Calculated properties

1. Zn3FeSn4P16O48 in P2, monoclinic: DFT (r2SCAN) shear modulus 25 GPa, Young's modulus 55 GPa
2. Ag2Rh5 in I4/mmm, tetragonal: r2SCAN+D3(BJ)-ATM computed band gap 0.00 eV
3. La6Ge2AsTe3 in C2/m, monoclinic: r2SCAN+rVV10 resistivity times mean free path along worst axis 51.7 ×10⁻¹⁶ Ω m²
4. HfZrMoTiO8 in P222, orthorhombic, +1.6% uniaxial strain along [010]: PBEsol+DMFT largest lasting moment of a d shell in the paramagnet 1.777 μB, largest instantaneous moment of a d shell 2.135 μB
5. RbGaPaCl6 in P-31c: r2SCAN+rVV10 electrons per atom (filled shells, Rb 4p) 6.0, band centre from the valence band top (filled shells, Rb 4p) -11.27 eV, electrons per atom (filled shells, Ga 4s) 2.0, band centre from the valence band top (filled shells, Ga 4s) -4.43 eV, electrons per atom (filled shells, Ga 4p) 0.7, electrons per atom (filled shells, Pa 6d) 2.2
6. cubic inverse perovskite Ca3SiO, Bi-on-Si substitution, 1 in 7: BEEF-vdW (remark: doubtful: it includes the strain energy of another functional's geometry) substitution energy -0.54 eV
7. a-C81H19 (mass density 2.206 g cm⁻³): r2SCAN+rVV10 (remark: a learned potential made the glass; this method failed its lab check; its conductivities tend to be low) Allen-Feldman thermal conductivity at 300 K 1.53 W/(m K), thermal diffusivity at 300 K 0.835 mm²/s
8. SrCuNiF6 in C2, monoclinic: r2SCAN+U field gradient Vzz (Sr) -3.38 ×10²¹ V/m², field gradient's asymmetry (Sr) 0.31, quadrupole coupling size (Sr) 24.9 MHz, highest NQR line (Sr) 4.12 MHz, field gradient Vzz (Cu) -27.5 ×10²¹ V/m², field gradient's asymmetry (Cu) 0.03
9. (11-20) 2H-Au surface, 8.5 Å film: DFT-PBEsol (remark: doubtful) surface energy 1.10 J/m2; vs expt.: Au (Fm-3m): mean surface energy = 1.39 J/m² (polycrystal)
10. Hg3AsS4Cl in P6_3mc, hexagonal: DFT (r2SCAN) electronic permittivity by r2SCAN 6.93
11. Ag3MnSe4 in I-42m, tetragonal: hybrid DFT (HSE06) computed band gap 0.00 eV
12. Ca2MgAsSb in Cmc2_1, orthorhombic: optPBE-vdW energy of formation -1.04 eV/atom
13. ScAl4Sb3P2 in P1: DFT (r2SCAN) energy of formation -0.47 eV/atom
14. diamond cubic Si in Fd-3m, Ag on Si's site, in the growth that favours it most: r2SCAN with HSE06 band edges formation energy with Fermi level in mid gap 2.73 eV
15. CuUCl6 in Cm: r2SCAN+rVV10 sizes of spin moments (with spin-orbit coupling, U) 1.02 μB
16. (331) PdIn2 surface in Fm-3m, cubic: DFT (r2SCAN) work function 4.26 eV
17. HfFeIrTl in F-43m, cubic: DFT (LDA) computed band gap 0.00 eV
18. ScIrSi in Pnma, orthorhombic: r2SCAN+SOC (remark: The undoped crystal's own electrons and holes change the coefficient by 10 μV/K or more up to 10²¹ per cm³ at 300 K, up to 10²¹ at 600 K and up to 10²¹ at 900 K, and the second set's often at heavier doping and lower temperature too. Those values, of which some even have their sign reversed, hang on the overlap, and on giving electrons and holes the same relaxation time. HSE06 gives these bands no gap) undoped Seebeck coefficient with scattering by density of states (300 K) 1 μV/K, undoped Seebeck coefficient with scattering by density of states (600 K) -3 μV/K, undoped Seebeck coefficient with scattering by density of states (900 K) -8 μV/K
19. Ba3Sr4Ca in Immm, orthorhombic: DFT (r2SCAN) volume 58.6 Å³/atom
20. InNb6Te8 in P-6, hexagonal: DFT (r2SCAN) states at the Fermi level 0.34 per eV per atom
21. Sr3Hf3HO8 in P1, close pair: HISS (remark: doubtful: the cells may differ in a second way, such as a distortion that only some of them made, so their differences needn't come from the stated change) computed widest gap near the Fermi level 4.661 eV, computed gap between filled and empty levels 1.053 eV
22. Sc2Mo3Si4 in P2_1/c, monoclinic: DFT (r2SCAN) field gradient Vzz (Sc) -0.95 ×10²¹ V/m², field gradient's asymmetry (Sc) 0.72, quadrupole coupling size (Sc) 5.06 MHz, highest NQR line (Sc) 1.03 MHz
23. HfTiO4 in P-1, triclinic, Hf-site vacancy: r2SCAN with HSE06 band edges unpaired electrons (charge +3) 1, unpaired electrons (charge +2) 0.00, unpaired electrons (charge +1) 1, unpaired electrons (charge 0) 2, unpaired electrons (charge -4) 0.00
24. Ir4InSb12 in Im-3, cubic: DFT (r2SCAN) plasma frequency 2.25 eV, rms Fermi velocity 3.65 ×10⁵ m/s, resistivity times mean free path 37.2 ×10⁻¹⁶ Ω m²